Calculated properties

According to r2SCAN, Zr<sub>3</sub>Fe<sub>8</sub>Ge (space group R3m) has a per-atom electron population of the occupied Zr(4d) states of 3.2, a mean energy of the filled zirconium 4d states measured from the Fermi level of -2.32 eV, a per-atom electron population of the occupied Fe(3d) states of 6.8, a mean energy of the filled iron 3d states measured from the Fermi level of -2.43 eV, a per-atom electron population of the occupied Ge(4s) states of 1.5 and a mean energy of the filled germanium 4s states measured from the Fermi level of -9.09 eV.
According to r2SCAN+rVV10, C<sub>17</sub>H<sub>15</sub>BrO (space group C2) has an EFG tensor eigenvalue V<sub>zz</sub> for O of -16.4 ×10²¹ V/m², an O-site field-gradient asymmetry parameter of 0.37, an abs(C<sub>Q</sub>) for O of 10.1 MHz, a highest nuclear quadrupole resonance frequency of oxygen of 2.97 MHz, an EFG tensor eigenvalue V<sub>zz</sub> for Br of 72.8 ×10²¹ V/m² and a Br-site field-gradient asymmetry parameter of 0.08.
According to r2SCAN, Hf<sub>4</sub>AuSi<sub>4</sub> (space group C2/m) has a bulk modulus K of 163 GPa.
At the r2SCAN+rVV10 level, Fm-3m MgSe(100) on Pmc21 ScAlN2(010) [wurtzite (10-10)] shows an ideal work of separation (W<sub>sep</sub>) of 1.39 J m-2, a minimum distance across the interface d<sub>min</sub> of 2.05 Å and an interfacial dipole of 0.92 eV.
According to r2SCAN+rVV10, MgMoO<sub>4</sub> (magnesium molybdate) (space group C2/c) has a C46 of -0.7 GPa.
According to r2SCAN, FeCoNiCu (space group Pmmm) has a maximum magnetic moment on an individual atom of 3.08 μB, a μ_0M_s of 1.45 T, an abs(P(E<sub>F</sub>)) of 60 % and a min(E<sub>non</sub>-FM) − E<sub>FM</sub> of 101 meV per magnetic atom.
According to HSE06, the (100) face of Ca<sub>2</sub>ZnAsN (space group P2<sub>1</sub>/m) (outermost layer CaN, subsurface Ca, from the bulk band edges) has a CBM depth below vacuum of 1.19 eV.
At the PBEsol level, Hf3ZrC2Te2 (space group P3m1) shows a single-crystal elastic constant C33 of 291.7 GPa, a single-crystal elastic constant C44 of 124.5 GPa, a Poisson's ratio ν<sub>H</sub> in the Hill approximation of 0.221, a polycrystalline longitudinal sound velocity of 5.191 km s⁻¹, a shear sound speed (polycrystalline) of 3.106 km s⁻¹ and a Debye temperature from elastic constants of 396.4 K.
According to r2SCAN+D3(BJ)-ATM, TiZnGa (space group P6<sub>3</sub>/mmc) has an atomic volume of 14.9 Å3/atom.
At the PET-OMat-S (machine-learned potential) level, Al<sub>3</sub>In<sub>2</sub>P<sub>2</sub>Sb<sub>3</sub> (space group Cm) shows an enthalpy of formation of -0.23 eV/atom.
At the r2SCAN level, V<sub>2</sub>Co<sub>3</sub>Zn (space group P4/mmm) shows a distance between the nearest vanadium and cobalt atoms of 2.44 Å and a distance between the nearest cobalt and zinc atoms of 2.52 Å.
At the r2SCAN level, ScAgIn (space group P6<sub>3</sub>/mmc) shows a bare Drude plasma energy of 5.04 eV, a smallest principal value of unscreened ħω_p of 4.02 eV, a lowest plasmon energy ħω_pl of 6.55 eV, a localized surface plasmon resonance quality factor −ε<sub>1</sub>/ε<sub>2</sub> at 633 nm of 0.44, an α<sub>s</sub> (opaque sample) of 44 % and a fraction of daylight transmitted by a 10-nm-thick film of 37 %.
At the r2SCAN level, La<sub>3</sub>NiInS<sub>7</sub> (space group P6<sub>3</sub>) shows an average linear coefficient of thermal expansion (CTE) at 1000 K of 9.9 ppm/°C and an average linear coefficient of thermal expansion (CTE) at 1300 K of 10.0 ppm/°C.
At the HSE06 level, NiPSe<sub>3</sub> (nickel phosphorus triselenide) (space group C2/m) (biaxially strained by +3.6% in the (001) plane) (remark: not the ground state) shows a computed energy band gap of 1.65 eV. Measurements on unstrained NiPSe3 (C2/m) find an optical gap of 1.2 eV.
According to r2SCAN+rVV10, K<sub>3</sub>AsSe<sub>3</sub> (space group P2<sub>1</sub>3) (evaluated at temperature T = 300 K) has a phonon frequency at which cumulative κ<sub>lat</sub> reaches 50% of the total of 21 cm^-1 and a phonon frequency at which cumulative κ<sub>lat</sub> reaches 90% of the total of 80 cm^-1.
At the r2SCAN level, Sr<sub>3</sub>Ag<sub>7</sub>Ga<sub>2</sub> (space group R-3m) shows a worst-axis ρ<sub>0λ</sub> of 21.1 ×10⁻¹⁶ Ω m².
At the r2SCAN level, a configurationally random alloy of Ta<sub>0.75</sub>Ti<sub>0.25</sub>B<sub>2</sub> (space group P6/mmm) shows an atomic volume of 9.0 Å3/atom.
At the r2SCAN+rVV10 level, Cs<sub>3</sub>CeSc<sub>2</sub>S<sub>6</sub> (space group C2/m) shows an atomic volume of 27.5 Å3/atom.
According to r2SCAN, ScHfZrAl (space group Pmmm) has a bare plasma frequency ω<sub>pl</sub> of 3.29 eV, a Fermi velocity v<sub>F</sub> (rms) of 3.16 ×10⁵ m/s, a ρ<sub>0λ</sub> product of 16.0 ×10⁻¹⁶ Ω m², a smallest principal plasma frequency of 3.15 eV, a highest plasma frequency ω<sub>p</sub> in any direction of 3.46 eV and a ρλ along the most favorable axis of 15.5 ×10⁻¹⁶ Ω m².
At the r2SCAN's bands fitted to HSE06's (with spin-orbit coupling) level, CaBi<sub>2</sub>Se<sub>4</sub> (space group R-3m) shows a band-gap energy of the bands employed, from HSE06 with spin-orbit coupling (SOC) of 0.34 eV.
At the HSE06 level, orthorhombic ZnSiN2 (space group Pna21) (on the r2SCAN structure) shows a computed energy band gap of 4.85 eV.
At the r2SCAN+U+rVV10 level, LaFe<sub>2</sub>Br<sub>8</sub> (space group Cm) shows an atomic volume of 33.2 Å3/atom.
According to r2SCAN+rVV10, La<sub>4</sub>GaTeSe<sub>2</sub> (space group P2/m) has an electronic density of states at the Fermi level N(E<sub>F</sub>) of 0.56 per eV per atom.
At the r2SCAN level, the (010) face of Sc<sub>3</sub>Co<sub>2</sub>Si<sub>4</sub> (space group C2/m) (outermost layer Sc<sub>3</sub>Co<sub>2</sub>Si<sub>4</sub>, subsurface Sc<sub>3</sub>Co<sub>2</sub>Si<sub>4</sub>) shows a surface formation energy of 1.99 J m-2.